DFT results

CaPrO(BO₃) in Pnma | r2SCAN shifted to the HSE06 gap | refractive index at 589 nm (along a) 1.78 | refractive index at 589 nm (along b) 1.77 | refractive index at 589 nm (along c) 1.80
C₁₆H₂₄N₆O₈ in P1̄ | r2SCAN+rVV10 | elastic constant (C24) 16.0 GPa | elastic constant (C25) 14.1 GPa | elastic constant (C26) 2.8 GPa | elastic constant (C34) 25.9 GPa | elastic constant (C35) 27.9 GPa | elastic constant (C36) 10.9 GPa
AlAsO₄ in P3₁21 | hybrid DFT (HSE06) | calculated smallest direct gap 6.349 eV
MgScNO in P4/mmm, under 5 GPa | HSEsol | calculated band gap 1.84 eV